DFT results

We ran DFT-r2SCAN on tetragonal Ca₂Cu₇Ga [P4̄m2, No. 115] and found that its main component Vzz of the EFG tensor at Ca is 1.28 ×10²¹ V/m², its Ca quadrupolar asymmetry parameter ηQ is 0.08, its Ca NQCC (absolute value) is 1.26 MHz, its highest ν_NQR(Ca) is 0.270 MHz, its main component Vzz of the EFG tensor at Ga is -1.96 ×10²¹ V/m² and its Ga quadrupolar asymmetry parameter ηQ is 0.00.

When Na3Mg2H7 [I4/mmm] is calculated with DFT-r2SCAN, the main component Vzz of the EFG tensor at Mg is 0.054 ×10²¹ V/m², the Mg quadrupolar asymmetry parameter ηQ is 0.00, the Mg NQCC (absolute value) is 0.258 MHz and the highest ν_NQR(Mg) is 0.078 MHz.

When CaLaAgTeSe2 [Cmcm] is calculated with r2SCAN+rVV10, the main component Vzz of the EFG tensor at Ag is 3.54 ×10²¹ V/m², the Ag quadrupolar asymmetry parameter ηQ is 0.08, the main component Vzz of the EFG tensor at Ca is -1.54 ×10²¹ V/m², the Ca quadrupolar asymmetry parameter ηQ is 0.07, the Ca NQCC (absolute value) is 1.51 MHz and the highest ν_NQR(Ca) is 0.324 MHz.

When orthorhombic Li₂Tm₃Ge₃ [Cmcm, No. 63] is calculated with DFT-r2SCAN, the main component Vzz of the EFG tensor at Li is -0.05 ×10²¹ V/m², the Li quadrupolar asymmetry parameter ηQ is 0.55, the Li NQCC (absolute value) is 0.046 MHz and the highest ν_NQR(Li) is 0.024 MHz.

We ran DFT-r2SCAN on rhombohedral Rb₂TlGa₃F₁₂ [R3̄m, No. 166] and found that its main component Vzz of the EFG tensor at Rb is -3.26 ×10²¹ V/m², its Rb quadrupolar asymmetry parameter ηQ is 0.00, its Rb NQCC (absolute value) is 10.5 MHz, its highest ν_NQR(Rb) is 5.26 MHz, its main component Vzz of the EFG tensor at Tl is 5.56 ×10²¹ V/m² and its Tl quadrupolar asymmetry parameter ηQ is 0.00.

When orthorhombic Sr₂AuAl [Amm2, No. 38] is calculated with DFT-r2SCAN, the main component Vzz of the EFG tensor at Al is -0.78 ×10²¹ V/m², the Al quadrupolar asymmetry parameter ηQ is 0.29, the Al NQCC (absolute value) is 2.78 MHz and the highest ν_NQR(Al) is 0.821 MHz.

We ran r2SCAN+U on CuNi3O6 [Cmmm] and found that its main component Vzz of the EFG tensor at Cu is -13.5 ×10²¹ V/m², its Cu quadrupolar asymmetry parameter ηQ is 0.28, its Cu NQCC (absolute value) is 71.8 MHz and its highest ν_NQR(Cu) is 36.4 MHz.

When tetragonal Ba₂Pt₃AuZn₄ [P4̄m2, No. 115] is calculated with DFT-r2SCAN, the main component Vzz of the EFG tensor at Ba is 1.89 ×10²¹ V/m², the Ba quadrupolar asymmetry parameter ηQ is 0.64, the Ba NQCC (absolute value) is 10.8 MHz and the highest ν_NQR(Ba) is 5.75 MHz.

When Ti3PdN [I4/mcm] is calculated with DFT-r2SCAN, the main component Vzz of the EFG tensor at N is 0.09 ×10²¹ V/m², the N quadrupolar asymmetry parameter ηQ is 0.00, the N NQCC (absolute value) is 0.042 MHz and the highest ν_NQR(N) is 0.032 MHz.

When tetragonal Ca₂ScPt₄Si₃ [P4̄m2, No. 115] is calculated with DFT-r2SCAN, the main component Vzz of the EFG tensor at Ca is 1.56 ×10²¹ V/m², the Ca quadrupolar asymmetry parameter ηQ is 0.29, the Ca NQCC (absolute value) is 1.54 MHz, the highest ν_NQR(Ca) is 0.327 MHz, the main component Vzz of the EFG tensor at Sc is 2.30 ×10²¹ V/m² and the Sc quadrupolar asymmetry parameter ηQ is 0.00.

We ran DFT-r2SCAN on NbPd4Au3 [I4/mmm] and found that its main component Vzz of the EFG tensor at Nb is -0.66 ×10²¹ V/m², its Nb quadrupolar asymmetry parameter ηQ is 0.00, its Nb NQCC (absolute value) is 5.07 MHz, its highest ν_NQR(Nb) is 0.845 MHz, its main component Vzz of the EFG tensor at Pd is -6.23 ×10²¹ V/m² and its Pd quadrupolar asymmetry parameter ηQ is 0.42.

We ran r2SCAN+rVV10 on orthorhombic CsTlHg₂Se₄ [I222, No. 23] and found that its main component Vzz of the EFG tensor at Se is -36.3 ×10²¹ V/m² and its Se quadrupolar asymmetry parameter ηQ is 0.43.

When tetragonal Yb₄As₂O [I4/mmm, No. 139] is calculated with DFT-r2SCAN, the main component Vzz of the EFG tensor at As is -5.55 ×10²¹ V/m², the As quadrupolar asymmetry parameter ηQ is 0.00, the As NQCC (absolute value) is 41.7 MHz, the highest ν_NQR(As) is 20.9 MHz, the main component Vzz of the EFG tensor at O is 3.85 ×10²¹ V/m² and the O quadrupolar asymmetry parameter ηQ is 0.00.

We ran DFT-r2SCAN on CoNi2ZnN [P4/mmm] and found that its main component Vzz of the EFG tensor at Co is 2.23 ×10²¹ V/m², its Co quadrupolar asymmetry parameter ηQ is 0.00, its Co NQCC (absolute value) is 22.6 MHz, its highest ν_NQR(Co) is 4.85 MHz, its main component Vzz of the EFG tensor at Ni is -4.44 ×10²¹ V/m² and its Ni quadrupolar asymmetry parameter ηQ is 0.86.

We ran r2SCAN+rVV10 on C7H5MgNO5 [P21/c] and found that its main component Vzz of the EFG tensor at N is -8.74 ×10²¹ V/m², its N quadrupolar asymmetry parameter ηQ is 0.26, its N NQCC (absolute value) is 4.32 MHz, its highest ν_NQR(N) is 3.52 MHz, its main component Vzz of the EFG tensor at Mg is -0.43 ×10²¹ V/m² and its Mg quadrupolar asymmetry parameter ηQ is 0.66.

We ran r2SCAN+U on monoclinic MgNi₂TeO₆ [P2₁/c, No. 14] and found that its main component Vzz of the EFG tensor at Mg is -3.31 ×10²¹ V/m², its Mg quadrupolar asymmetry parameter ηQ is 0.84, its Mg NQCC (absolute value) is 15.9 MHz, its highest ν_NQR(Mg) is 4.32 MHz, its main component Vzz of the EFG tensor at Ni is -4.13 ×10²¹ V/m² and its Ni quadrupolar asymmetry parameter ηQ is 0.61.

When monoclinic Ca₂ScNbO₆ [C2/m, No. 12] is calculated with DFT-r2SCAN, the main component Vzz of the EFG tensor at Ca is -2.82 ×10²¹ V/m², the Ca quadrupolar asymmetry parameter ηQ is 0.50, the Ca NQCC (absolute value) is 2.79 MHz, the highest ν_NQR(Ca) is 0.582 MHz, the main component Vzz of the EFG tensor at Sc is -1.30 ×10²¹ V/m² and the Sc quadrupolar asymmetry parameter ηQ is 0.50.

We ran DFT-r2SCAN on Ca2Ir5InSi2 [P4/mbm] and found that its main component Vzz of the EFG tensor at Ca is -1.70 ×10²¹ V/m², its Ca quadrupolar asymmetry parameter ηQ is 0.70, its Ca NQCC (absolute value) is 1.68 MHz, its highest ν_NQR(Ca) is 0.341 MHz, its main component Vzz of the EFG tensor at In is 6.54 ×10²¹ V/m² and its In quadrupolar asymmetry parameter ηQ is 0.00.

We ran DFT-r2SCAN on hexagonal Ca₂RhAl₃ [P6₃/mmc, No. 194] and found that its main component Vzz of the EFG tensor at Al is -1.99 ×10²¹ V/m², its Al quadrupolar asymmetry parameter ηQ is 0.24, its Al NQCC (absolute value) is 7.05 MHz and its highest ν_NQR(Al) is 2.09 MHz.

We ran r2SCAN+U on NiSnSbO6 [C2/c] and found that its main component Vzz of the EFG tensor at Ni is 8.09 ×10²¹ V/m², its Ni quadrupolar asymmetry parameter ηQ is 0.09, its Ni NQCC (absolute value) is 31.7 MHz, its highest ν_NQR(Ni) is 15.9 MHz, its main component Vzz of the EFG tensor at Sn is 8.58 ×10²¹ V/m² and its Sn quadrupolar asymmetry parameter ηQ is 0.86.

We ran DFT-r2SCAN on BiGaO3 [R3c] and found that its main component Vzz of the EFG tensor at Bi is -36.2 ×10²¹ V/m², its Bi quadrupolar asymmetry parameter ηQ is 0.00, its Bi NQCC (absolute value) is 370 MHz, its highest ν_NQR(Bi) is 61.6 MHz, its main component Vzz of the EFG tensor at Ga is 2.85 ×10²¹ V/m² and its Ga quadrupolar asymmetry parameter ηQ is 0.00.

When hexagonal Ca₂Mg₃Zn₃Ge₃ [P6̄2m, No. 189] is calculated with DFT-r2SCAN, the main component Vzz of the EFG tensor at Ca is -0.90 ×10²¹ V/m², the Ca quadrupolar asymmetry parameter ηQ is 0.00, the Ca NQCC (absolute value) is 0.890 MHz, the highest ν_NQR(Ca) is 0.191 MHz, the main component Vzz of the EFG tensor at Mg is -1.29 ×10²¹ V/m² and the Mg quadrupolar asymmetry parameter ηQ is 0.12.

When D019 Mg₀.₂₅Cd₀.₇₅ [P6₃/mmc, No. 194] is calculated with DFT-r2SCAN, the main component Vzz of the EFG tensor at Mg is -0.14 ×10²¹ V/m², the Mg quadrupolar asymmetry parameter ηQ is 0.00, the Mg NQCC (absolute value) is 0.679 MHz, the highest ν_NQR(Mg) is 0.204 MHz, the main component Vzz of the EFG tensor at Cd is 2.33 ×10²¹ V/m² and the Cd quadrupolar asymmetry parameter ηQ is 0.70.

When monoclinic K₂VBr₅ [C2, No. 5] is calculated with r2SCAN+U+rVV10, the main component Vzz of the EFG tensor at K is -0.73 ×10²¹ V/m², the K quadrupolar asymmetry parameter ηQ is 0.65, the K NQCC (absolute value) is 1.07 MHz, the highest ν_NQR(K) is 0.571 MHz, the main component Vzz of the EFG tensor at V is -9.58 ×10²¹ V/m² and the V quadrupolar asymmetry parameter ηQ is 0.04.

We ran DFT-r2SCAN on trigonal Ca₂Au₇Al₁₂ [P3̄, No. 147] and found that its main component Vzz of the EFG tensor at Ca is -1.67 ×10²¹ V/m², its Ca quadrupolar asymmetry parameter ηQ is 0.00, its Ca NQCC (absolute value) is 1.65 MHz and its highest ν_NQR(Ca) is 0.353 MHz.

We ran DFT-r2SCAN on trigonal Y₃BiS₂ [P3̄m1, No. 164] and found that its main component Vzz of the EFG tensor at Bi is 3.64 ×10²¹ V/m², its Bi quadrupolar asymmetry parameter ηQ is 0.00, its Bi NQCC (absolute value) is 37.1 MHz, its highest ν_NQR(Bi) is 6.19 MHz, its main component Vzz of the EFG tensor at S is -1.27 ×10²¹ V/m² and its S quadrupolar asymmetry parameter ηQ is 0.00.

When orthorhombic ScIrSn₂ [Cmcm, No. 63] is calculated with DFT-r2SCAN, the main component Vzz of the EFG tensor at Sc is 4.46 ×10²¹ V/m², the Sc quadrupolar asymmetry parameter ηQ is 0.87, the Sc NQCC (absolute value) is 23.7 MHz, the highest ν_NQR(Sc) is 4.67 MHz, the main component Vzz of the EFG tensor at Sn is 12.6 ×10²¹ V/m² and the Sn quadrupolar asymmetry parameter ηQ is 0.22.

When orthorhombic V₆IrAl [Amm2, No. 38] is calculated with DFT-r2SCAN, the main component Vzz of the EFG tensor at Al is 0.62 ×10²¹ V/m², the Al quadrupolar asymmetry parameter ηQ is 0.69, the Al NQCC (absolute value) is 2.19 MHz and the highest ν_NQR(Al) is 0.610 MHz.

We ran r2SCAN+rVV10 on monoclinic SnGe₂Se₃ [P2₁/m, No. 11] and found that its main component Vzz of the EFG tensor at Sn is -13.1 ×10²¹ V/m² and its Sn quadrupolar asymmetry parameter ηQ is 0.71.

When K2PbNpCl8 [P2/m] is calculated with r2SCAN+U, the main component Vzz of the EFG tensor at K is 1.38 ×10²¹ V/m², the K quadrupolar asymmetry parameter ηQ is 0.50, the K NQCC (absolute value) is 2.01 MHz, the highest ν_NQR(K) is 1.04 MHz, the main component Vzz of the EFG tensor at Pb is -40.8 ×10²¹ V/m² and the Pb quadrupolar asymmetry parameter ηQ is 0.29.

When orthorhombic Pb₂As₃O₆Cl [Pnma, No. 62] is calculated with r2SCAN+rVV10, the main component Vzz of the EFG tensor at Cl is -1.72 ×10²¹ V/m², the Cl quadrupolar asymmetry parameter ηQ is 0.80, the Cl NQCC (absolute value) is 3.40 MHz and the highest ν_NQR(Cl) is 1.87 MHz.

When C5H7Cl2NO2 [P21/c] is calculated with r2SCAN+rVV10, the main component Vzz of the EFG tensor at N is -3.87 ×10²¹ V/m², the N quadrupolar asymmetry parameter ηQ is 0.89, the N NQCC (absolute value) is 1.91 MHz and the highest ν_NQR(N) is 1.86 MHz.